DFT results

amorphous Zr–O (33.3 at.% Zr and 66.7 at.% O), interstitial Zn atom by HSE (remark: this method missed its lab check; a learned potential made the glass) => site-to-site standard deviation of the vertical transition level (+1 → +2) relative to the valence band maximum 0.23 eV, site-to-site standard deviation of the vertical transition level (+1 → 0) relative to the valence band maximum 0.24 eV, site-to-site standard deviation of the vertical transition level (0 → +1) relative to the valence band maximum 0.22 eV